Simulation summary

Q: What does r2SCAN meta-GGA give for Mn10Ge3Si3 (Amm2)?
A: The unit cell volume is 425.0 Å³, the number of atoms in the cell is 32 and the volume per atom is 13.28 Å³.

Task: estimate the r2SCAN meta-GGA result for Ti2N2O (I4/mmm).
Answer: unit cell volume (10 atoms) 140.8 Å³